First-principles data

- rock-salt SnSe(311): r2SCAN+rVV10 vacuum work function 4.03 eV [lab value: SnSe (Pnma): work function 3.9 eV]
- Y$_{5}$In$_{2}$O$_{2}$(001) (space group Imma, No. 74): r2SCAN vacuum work function 3.17 eV
- HgSn3SbAs (space group P21/m), (010) surface, 8.2 Å film: r2SCAN vacuum work function 4.28 eV
- Ta$_{3}$W$_{2}$Mo(010) (space group Cmmm, No. 65), 20.3 Å slab: AM05 vacuum work function 4.31 eV
- Bi$_{2}$GaO$_{5}$(001) (space group C2/c, No. 15), top layer Ga, then O: r2SCAN vacuum work function 5.73 eV
- Sc$_{5}$GeS$_{4}$, thin film exposing the (110) face, ~12 Å thick ({210} of the parent cubic lattice), outermost Sc replaced by In: optB88-vdW vacuum work function 4.55 eV
- CrNb4S8 (space group P63/mmc), (0001) surface, ending in 4 S over 4 Nb: r2SCAN vacuum work function 6.12 eV
- Ti$_{4}$CoBi$_{2}$(110) (space group I4/mcm, No. 140), top layer 2 Ti, then Bi: r2SCAN vacuum work function 3.87 eV
- Fe$_{4}$Ga(101) (space group I4/m, No. 87), top layer half a layer of Fe, then Fe and Ga: r2SCAN vacuum work function 3.89 eV
- Zr8Co2IrCu (space group C222), (001) surface, ending in half a plane of Zr over Zr: r2SCAN vacuum work function 3.37 eV
- NdRe$_{2}$(10$\bar{1}$1) (space group P6$_{3}$/mmc, No. 194), top layer half a layer of Re, then NdRe: r2SCAN vacuum work function 2.78 eV
- Zr$_{2}$TiRh$_{3}$(001) (space group Immm, No. 71), 7.3 Å slab: r2SCAN vacuum work function 3.81 eV